Computed values

1. CuIrS2 (space group R-3m): r²SCAN unit cell volume (hexagonal axes, Z = 3) 221.6 Å³, volume per atom 18.46 Å³
2. Rb2Cs2HgP2 (space group R-3m): r²SCAN volume of the conventional unit cell (hexagonal axes) 899.3 Å³, number of atoms in the cell 21
3. Nb7C8 (space group Fm-3m): r²SCAN unit cell volume 707.4 Å³, number of atoms in the cell 60
4. K2N2F (space group C2/m): r2SCAN+rVV10 cell volume V (Z = 2) 178.1 Å³
5. HfZrNb2N4 (space group Pmm2): r²SCAN volume of the unit cell (8 atoms) 89.66 Å³
6. AuTlTe2 (space group I-42d): r²SCAN unit-cell volume (16 atoms) 554.1 Å³
7. cubic Cs2AgFeCl6: r2SCAN+U+rVV10 conventional cell volume 1058 Å³, number of formula units Z 4
8. Ca6AgIn2 (space group P-3m1): r²SCAN conventional cell volume 279.0 Å³, number of atoms in the cell 9
9. Ni2AuSn2 (space group P3m1): r²SCAN unit-cell volume (5 atoms) 84.72 Å³, volume per atom 16.94 Å³
10. NbBTe (space group R-3m): rVV10 volume of the conventional unit cell (hexagonal axes) 314.0 Å³, number of atoms in the cell 18
11. Mo12IrRhNi2 (space group Fm-3): SevenNet-0 (machine-learned potential) cell volume V (Z = 4) 979.2 Å³
12. Ca2CuSe3 (space group P21/c): r²SCAN cell volume (Z = 4) 565.2 Å³, volume per atom 23.55 Å³